{"compound": "Al4 Ir6 Ta1 V1", "space_group": "I4/mmm", "system": "[001] axis strained uniaxially by +1.2%", "method": "rMS-RPBEl", "computed band gap [eV]": 0.00}
{"compound": "tetragonal ZnCN2(110) on a cubic C(111) substrate", "method": "r2SCAN+rVV10", "minimum interfacial distance [Å]": 1.47}
{"compound": "Ge1 In2 O7 Si1", "space_group": "P21", "method": "HSE06 hybrid DFT", "atomic volume [A^3/atom]": 12.4}
{"compound": "Cu3 S2 Se2 V1", "space_group": "Cmm2", "method": "r2SCAN meta-GGA", "one-dimensional r.m.s. amplitude of vibration of copper atoms at 298 K [Å]": 0.113, "one-dimensional r.m.s. amplitude of vibration of vanadium atoms at 298 K [Å]": 0.080, "one-dimensional r.m.s. amplitude of vibration of selenium atoms at 298 K [Å]": 0.098, "one-dimensional r.m.s. amplitude of vibration of sulfur atoms at 298 K [Å]": 0.097}
{"compound": "K2TlMnI6", "space_group": "P1", "method": "r2SCAN+U+rVV10", "ΔH_f [eV atom⁻¹]": -1.01}
{"compound": "Al1 Au2 Zr3(110) surface", "space_group": "Fd-3m", "system": "top layer a half layer of Au, then 2 Zr", "method": "r2SCAN meta-GGA", "workfunction [eV]": 3.57}
{"compound": "Ba1 Bi12 Rh4", "space_group": "Im-3", "method": "r2SCAN+rVV10", "ε′(633 nm)": -0.23, "imaginary relative permittivity (2nk) at 633 nm": 33}
{"compound": "Ca1 F2", "space_group": "Fm-3m", "method": "LDA (VWN)", "computed band gap [eV]": 6.99, "expt.": "band gap 12.0 eV (approximate value)"}